Simulation summary

cubic Ag(100) on a tetragonal Ba2ZrO4(001) substrate
functional: r²SCAN+rVV10
minimum atom–atom distance between film and substrate: 2.50 Å
interface dipole: 2.20 eV